{"formula": "ZnMnO2 (zinc manganese oxide)", "sg": "#99", "xc": "rev-vdW-DF2", "cell volume [Å³]": 47.52, "number of formula units Z": 1}
{"formula": "Cs2LiGaAs2 (cesium lithium gallium arsenide)", "sg": "#115", "xc": "HSE06+D3", "unit cell volume [Å³]": 156.2, "number of formula units Z": 1, "volume per atom [Å³]": 26.04}
{"formula": "B6Sc3Si", "sg": "#74", "xc": "DFT (r2SCAN)", "unit cell volume [Å³]": 434.8, "number of atoms in the cell": 40}
{"formula": "As2Mg2PPb2Sb", "sg": "#1", "xc": "hybrid DFT (HSE06)", "conventional cell volume [Å³]": 477.3, "number of formula units Z": 2}
{"formula": "Y4IrAg3 intermetallic", "sg": "#123", "xc": "DFT (r2SCAN)", "unit cell volume [Å³]": 182.4, "number of atoms in the cell": 8}
{"formula": "Ta2Al3 intermetallic", "sg": "#83", "xc": "HISS+SOC", "unit cell volume (10 atoms) [Å³]": 160.9}
{"formula": "Pb2TiTcO6 (lead titanium technetium oxide)", "sg": "#225", "xc": "r²SCAN+rVV10", "unit-cell volume (Z = 4) [Å³]": 492.8}
{"formula": "YPd4Cu2Ga intermetallic", "sg": "#166", "xc": "DFT (PBEsol)", "unit cell volume (hexagonal axes) [Å³]": 361.5, "number of atoms in the cell": 24}